{"compound": "IrPtP", "space_group": "P2_1/c, No. 14", "method": "DFT (r2SCAN)", "lightness (L*)": 81, "a*": 0.00, "CIE 1976 b* coordinate": 1, "CIELAB chroma C*": 1}
{"compound": "Heusler Ni2TiIn", "method": "DFT (r2SCAN)", "total magnetic moment per atom [μB per atom]": 0.00}
{"compound": "rock-salt NbC", "space_group": "Fm-3m", "method": "DFT (r2SCAN)", "E_surf for the lowest-energy termination of the most easily formed face in the C-rich limit [J/m^2]": 1.49, "work function of the most stable termination of the lowest-energy surface in the C-rich limit [eV]": 3.64}
{"compound": "Re2Mn3Be", "space_group": "Cmcm", "method": "DFT (r2SCAN)", "ΔE_f [eV per atom]": 0.00}
{"compound": "LiCuCO3", "space_group": "Ibca, No. 73", "method": "DFT (r2SCAN)", "formation energy relative to the convex hull [meV per atom]": 56, "crystal binding energy relative to isolated atoms [eV per atom]": 5.04, "density [g/cm3]": 3.41}
{"compound": "Cs2RbGaF6", "space_group": "Fm-3m, No. 225", "system": "neutral Rb vacancy defect (Vac_Rb), 40 atoms per supercell", "method": "DFT (r2SCAN)", "cell spin magnetic moment [μB]": 1, "maximum local spin moment [μB]": 0.071}
{"compound": "CsCeZnS3", "space_group": "Cmcm", "method": "r2SCAN+rVV10", "Cs-site V_zz [×10²¹ V/m²]": 4.56, "quadrupole asymmetry parameter for cesium": 0.77, "magnitude of C_Q(Cs) [MHz]": 0.378, "maximum cesium nuclear quadrupole resonance (NQR) frequency [MHz]": 0.076, "Zn-site V_zz [×10²¹ V/m²]": -5.26, "quadrupole asymmetry parameter for zinc": 0.02}
{"compound": "La2CoCuAu", "space_group": "Cmcm, No. 63", "method": "DFT (r2SCAN)", "ħω_p [eV]": 2.68, "Fermi-surface rms average of v_F [×10⁵ m/s]": 2.83, "interconnect figure of merit ρλ [×10⁻¹⁶ Ω m²]": 21.9, "smallest principal plasma frequency [eV]": 2.40, "maximum plasma frequency [eV]": 3.07, "ρλ product along the best axis [×10⁻¹⁶ Ω m²]": 17.4}